Computed values

Task: estimate the PBEsol result for SrCa3Te4 [Pm-3m].
Answer: reciprocal of the direction-averaged inverse hole effective mass 0.304 m_e, G$_H$ 24.40 GPa, isotropic Young's modulus in the Voigt–Reuss–Hill (VRH) scheme 60.62 GPa, highest Γ-point phonon frequency of the simulation cell 157.8 cm-1, enthalpy of mixing ΔH$_{mix}$ from the Fm$\bar{3}$m end members SrTe and CaTe 16.25 meV atom⁻¹ and VRH Poisson's ratio 0.242